Calculations on AlWO4 [C2/m] with r²SCAN yield a depth of the self-trapped electron's level of 1.05 eV and an electron self-trapping energy of 0.41 eV.
Calculations on corundum-type Mg4Nb2O9 with r²SCAN yield a depth of the self-trapped electron's level of 1.69 eV, an electron self-trapping energy of 0.58 eV and a depth of the level of an electron self-trapped on Nb of 1.69 eV.